With DFT-r2SCAN, we obtain for Ca₂Pd₂Cu₄P₅ (space group I4/mmm, #139) a density of states at the Fermi level of 0.26 per eV per atom.
With DFT-r2SCAN, we obtain for Y₃ScSn₂C (space group Immm, #71) a density of states at the Fermi level of 0.056 per eV per atom.
Calculations on MgMn₄Pd₁₅ (space group P4/mmm, #123) with DFT-r2SCAN yield a density of states at the Fermi level of 0.83 per eV per atom.
With DFT-r2SCAN, we obtain for SrMgPd (space group Pnma, #62) a density of states at the Fermi level of 0.40 per eV per atom.
Calculations on Ho₃Cu₄Ge₄ (space group Immm, #71) with DFT-r2SCAN yield a density of states at the Fermi level of 0.19 per eV per atom.
Calculations on TiNbAs (space group Pmmn, #59) with DFT-r2SCAN yield a density of states at the Fermi level of 0.58 per eV per atom.
With DFT-r2SCAN, we obtain for La₄MgFe (space group Immm, #71) a density of states at the Fermi level of 1.03 per eV per atom.
Calculations on γ-iron disilicide with DFT-r2SCAN yield a density of states at the Fermi level of 0.76 per eV per atom.
Calculations on TaAs2 (space group C2/m) with DFT-r2SCAN yield a density of states at the Fermi level of 0.066 per eV per atom.
With DFT-r2SCAN, we obtain for YRuSb₂ (space group P4/nmm, #129) a density of states at the Fermi level of 0.32 per eV per atom.
With DFT-r2SCAN, we obtain for Sr₃Rh₄Al₁₂ (space group P6₃/mmc, #194) a density of states at the Fermi level of 0.27 per eV per atom.
Calculations on BaY2Se3 (space group P-3m1) with r2SCAN+rVV10 yield a density of states at the Fermi level of 0.39 per eV per atom.